DFT results

We ran DFT-r2SCAN on LaRh2GaGe (I4mm, no. 107) and found that its ħω_p (intraband, unscreened) is 4.28 eV, its smallest principal Drude plasma energy ħω_p is 3.34 eV, its lowest plasmon frequency is 14.09 eV, its solar energy absorption of an opaque layer is 45 %, its T_vis of a 10 nm film is 30 % and its hyperbolic window width is 0.00 eV.

We ran DFT-r2SCAN on Fe3RhO (Pm-3m, no. 221) and found that its ħω_p (intraband, unscreened) is 3.56 eV, its lowest plasmon frequency is 7.74 eV, its solar energy absorption of an opaque layer is 41 %, its T_vis of a 10 nm film is 20 % and its absorptive part ε2 of the interband dielectric function averaged from 800 to 2500 nm is 38.

When TaNb4Sn (C2/m, no. 12) is calculated with DFT-r2SCAN, the ħω_p (intraband, unscreened) is 3.93 eV, the smallest principal Drude plasma energy ħω_p is 2.99 eV, the lowest plasmon frequency is 19.99 eV, the solar energy absorption of an opaque layer is 39 %, the T_vis of a 10 nm film is 19 % and the hyperbolic window width is 0.00 eV.

When La2Cu2Si3 (Cmcm, no. 63) is calculated with DFT-r2SCAN, the ħω_p (intraband, unscreened) is 2.26 eV, the smallest principal Drude plasma energy ħω_p is 1.29 eV, the lowest plasmon frequency is 14.05 eV, the solar energy absorption of an opaque layer is 48 %, the T_vis of a 10 nm film is 21 % and the hyperbolic window width is 0.00 eV.

We ran DFT-r2SCAN on Sc2MnPtC (P4/mmm, no. 123) and found that its ħω_p (intraband, unscreened) is 4.09 eV, its lowest plasmon frequency is 8.95 eV, its solar energy absorption of an opaque layer is 46 %, its T_vis of a 10 nm film is 38 % and its absorptive part ε2 of the interband dielectric function averaged from 800 to 2500 nm is 28.

When SrCaY2S4 (P2/m, no. 10) is calculated with DFT-r2SCAN, the ħω_p (intraband, unscreened) is 4.51 eV, the smallest principal Drude plasma energy ħω_p is 3.79 eV, the lowest plasmon frequency is 2.19 eV, the transparency bandwidth above the plasmon resonance is 1.77 eV, the −ε′/ε″ (633 nm) is 1.0 and the solar energy absorption of an opaque layer is 47 %.

We ran DFT-r2SCAN on NiRhIr2 (C2/m, no. 12) and found that its ħω_p (intraband, unscreened) is 6.68 eV, its smallest principal Drude plasma energy ħω_p is 5.20 eV, its −ε′/ε″ (633 nm) is 0.81, its solar energy absorption of an opaque layer is 21 %, its T_vis of a 10 nm film is 11 % and its hyperbolic window width is 0.00 eV.

We ran DFT-r2SCAN on Mg4IrPt2 (R-3m, no. 166) and found that its ħω_p (intraband, unscreened) is 4.34 eV, its smallest principal Drude plasma energy ħω_p is 4.26 eV, its lowest plasmon frequency is 15.10 eV, its −ε′/ε″ (633 nm) is 0.62, its solar energy absorption of an opaque layer is 35 % and its T_vis of a 10 nm film is 28 %.

We ran DFT-r2SCAN on MgRu4Si3 (P4/mmm, no. 123) and found that its ħω_p (intraband, unscreened) is 6.35 eV, its smallest principal Drude plasma energy ħω_p is 6.09 eV, its lowest plasmon frequency is 1.66 eV, its transparency bandwidth above the plasmon resonance is 0.00 eV, its solar energy absorption of an opaque layer is 45 % and its T_vis of a 10 nm film is 45 %.

We ran DFT-r2SCAN on Ta6Mo (R-3m) and found that its ħω_p (intraband, unscreened) is 6.59 eV, its smallest principal Drude plasma energy ħω_p is 6.36 eV, its lowest plasmon frequency is 22.55 eV, its −ε′/ε″ (633 nm) is 0.05, its solar energy absorption of an opaque layer is 33 % and its T_vis of a 10 nm film is 30 %.

We ran DFT-r2SCAN on ordered LaGa1.5Al1.5 (P-6m2, no. 187) and found that its ħω_p (intraband, unscreened) is 3.58 eV, its smallest principal Drude plasma energy ħω_p is 2.64 eV, its lowest plasmon frequency is 13.38 eV, its −ε′/ε″ (633 nm) is 0.31, its solar energy absorption of an opaque layer is 38 % and its T_vis of a 10 nm film is 18 %.

When La3Pd4Zn2 (C2/m, no. 12) is calculated with DFT-r2SCAN, the ħω_p (intraband, unscreened) is 3.07 eV, the smallest principal Drude plasma energy ħω_p is 2.62 eV, the lowest plasmon frequency is 10.58 eV, the −ε′/ε″ (633 nm) is 0.40, the solar energy absorption of an opaque layer is 41 % and the T_vis of a 10 nm film is 39 %.

We ran DFT-r2SCAN on HfNi5 (P6/mmm) and found that its ħω_p (intraband, unscreened) is 4.35 eV, its smallest principal Drude plasma energy ħω_p is 4.11 eV, its lowest plasmon frequency is 14.51 eV, its −ε′/ε″ (633 nm) is 0.33, its solar energy absorption of an opaque layer is 32 % and its T_vis of a 10 nm film is 20 %.

We ran DFT-r2SCAN on Ti6CN (C2/m, no. 12) and found that its ħω_p (intraband, unscreened) is 3.32 eV, its smallest principal Drude plasma energy ħω_p is 2.81 eV, its lowest plasmon frequency is 15.19 eV, its solar energy absorption of an opaque layer is 47 %, its T_vis of a 10 nm film is 26 % and its hyperbolic window width is 0.03 eV.

We ran DFT-r2SCAN on FeAgGa (P4/nmm, no. 129) and found that its ħω_p (intraband, unscreened) is 6.09 eV, its smallest principal Drude plasma energy ħω_p is 5.53 eV, its lowest plasmon frequency is 13.02 eV, its −ε′/ε″ (633 nm) is 0.11, its solar energy absorption of an opaque layer is 39 % and its T_vis of a 10 nm film is 30 %.

We ran DFT-r2SCAN on LaMgCuSn2 (I-4m2, no. 119) and found that its ħω_p (intraband, unscreened) is 3.29 eV, its smallest principal Drude plasma energy ħω_p is 2.88 eV, its lowest plasmon frequency is 12.83 eV, its solar energy absorption of an opaque layer is 47 %, its T_vis of a 10 nm film is 22 % and its hyperbolic window width is 0.00 eV.

When Mg5Ga6 (P63/mcm) is calculated with DFT-r2SCAN, the ħω_p (intraband, unscreened) is 6.09 eV, the smallest principal Drude plasma energy ħω_p is 4.29 eV, the lowest plasmon frequency is 13.11 eV, the −ε′/ε″ (633 nm) is 0.43, the solar energy absorption of an opaque layer is 25 % and the T_vis of a 10 nm film is 11 %.

When ditungsten boride (I4/mcm, no. 140) is calculated with DFT-r2SCAN, the ħω_p (intraband, unscreened) is 6.12 eV, the smallest principal Drude plasma energy ħω_p is 5.85 eV, the solar energy absorption of an opaque layer is 41 %, the T_vis of a 10 nm film is 22 %, the hyperbolic window width is 0.00 eV and the absorptive part ε2 of the interband dielectric function averaged from 800 to 2500 nm is 25.

When YMg9Cu3 (C2/m, no. 12) is calculated with DFT-r2SCAN, the ħω_p (intraband, unscreened) is 4.69 eV, the smallest principal Drude plasma energy ħω_p is 4.46 eV, the lowest plasmon frequency is 11.39 eV, the −ε′/ε″ (633 nm) is 0.70, the solar energy absorption of an opaque layer is 25 % and the T_vis of a 10 nm film is 23 %.

When Sc3Ir2Cu (P4/mmm, no. 123) is calculated with DFT-r2SCAN, the ħω_p (intraband, unscreened) is 4.72 eV, the smallest principal Drude plasma energy ħω_p is 4.37 eV, the lowest plasmon frequency is 12.53 eV, the −ε′/ε″ (633 nm) is 0.53, the solar energy absorption of an opaque layer is 41 % and the T_vis of a 10 nm film is 41 %.

When VMn2Ir (Fm-3m, no. 225) is calculated with DFT-r2SCAN, the ħω_p (intraband, unscreened) is 3.03 eV, the lowest plasmon frequency is 15.47 eV, the solar energy absorption of an opaque layer is 47 %, the T_vis of a 10 nm film is 14 % and the absorptive part ε2 of the interband dielectric function averaged from 800 to 2500 nm is 22.

We ran DFT-r2SCAN on Sc2MgPt9 (P4/mmm) and found that its ħω_p (intraband, unscreened) is 4.92 eV, its smallest principal Drude plasma energy ħω_p is 4.36 eV, its lowest plasmon frequency is 21.28 eV, its solar energy absorption of an opaque layer is 39 %, its T_vis of a 10 nm film is 12 % and its hyperbolic window width is 0.00 eV.

When WPt5 (P-62m, no. 189) is calculated with DFT-r2SCAN, the ħω_p (intraband, unscreened) is 4.21 eV, the smallest principal Drude plasma energy ħω_p is 3.50 eV, the −ε′/ε″ (633 nm) is 0.00, the solar energy absorption of an opaque layer is 34 %, the T_vis of a 10 nm film is 13 % and the hyperbolic window width is 0.00 eV.

We ran DFT-r2SCAN on NiCuSn2 (P-3m1, no. 164) and found that its ħω_p (intraband, unscreened) is 7.07 eV, its smallest principal Drude plasma energy ħω_p is 5.89 eV, its lowest plasmon frequency is 14.82 eV, its −ε′/ε″ (633 nm) is 0.24, its solar energy absorption of an opaque layer is 31 % and its T_vis of a 10 nm film is 19 %.

When ZrCu8In3 (R3m, no. 160) is calculated with DFT-r2SCAN, the ħω_p (intraband, unscreened) is 3.41 eV, the lowest plasmon frequency is 13.43 eV, the −ε′/ε″ (633 nm) is 0.58, the solar energy absorption of an opaque layer is 32 %, the T_vis of a 10 nm film is 19 % and the hyperbolic window width is 0.00 eV.

When Sc2AuZn (Fm-3m, no. 225) is calculated with DFT-r2SCAN, the ħω_p (intraband, unscreened) is 4.79 eV, the lowest plasmon frequency is 12.72 eV, the solar energy absorption of an opaque layer is 47 %, the T_vis of a 10 nm film is 43 % and the absorptive part ε2 of the interband dielectric function averaged from 800 to 2500 nm is 16.

We ran DFT-r2SCAN on θ-copper dialuminide (I4/mcm, no. 140) and found that its ħω_p (intraband, unscreened) is 8.73 eV, its smallest principal Drude plasma energy ħω_p is 8.53 eV, its lowest plasmon frequency is 16.52 eV, its −ε′/ε″ (633 nm) is 0.22, its solar energy absorption of an opaque layer is 22 % and its T_vis of a 10 nm film is 11 %.

We ran DFT-r2SCAN on Ca3LaTl4 (R-3m, no. 166) and found that its ħω_p (intraband, unscreened) is 4.76 eV, its smallest principal Drude plasma energy ħω_p is 4.71 eV, its lowest plasmon frequency is 10.51 eV, its −ε′/ε″ (633 nm) is 0.66, its solar energy absorption of an opaque layer is 33 % and its T_vis of a 10 nm film is 32 %.

We ran DFT-r2SCAN on BaPt2Zn3 (Cmcm) and found that its ħω_p (intraband, unscreened) is 3.30 eV, its smallest principal Drude plasma energy ħω_p is 2.76 eV, its lowest plasmon frequency is 10.90 eV, its −ε′/ε″ (633 nm) is 0.32, its solar energy absorption of an opaque layer is 40 % and its T_vis of a 10 nm film is 31 %.

When SmRh6Ge4 (P-6m2, no. 187) is calculated with DFT-r2SCAN, the ħω_p (intraband, unscreened) is 3.14 eV, the smallest principal Drude plasma energy ħω_p is 2.91 eV, the lowest plasmon frequency is 18.89 eV, the solar energy absorption of an opaque layer is 45 %, the T_vis of a 10 nm film is 23 % and the hyperbolic window width is 0.00 eV.

When Sc2CBi (R-3m, no. 166) is calculated with DFT-r2SCAN, the ħω_p (intraband, unscreened) is 4.29 eV, the smallest principal Drude plasma energy ħω_p is 1.29 eV, the lowest plasmon frequency is 13.61 eV, the solar energy absorption of an opaque layer is 45 % and the hyperbolic window width is 0.25 eV.

When Nb3Mo7 (C2/m, no. 12) is calculated with DFT-r2SCAN, the ħω_p (intraband, unscreened) is 7.52 eV, the smallest principal Drude plasma energy ħω_p is 7.31 eV, the lowest plasmon frequency is 11.16 eV, the −ε′/ε″ (633 nm) is 0.06, the solar energy absorption of an opaque layer is 33 % and the T_vis of a 10 nm film is 15 %.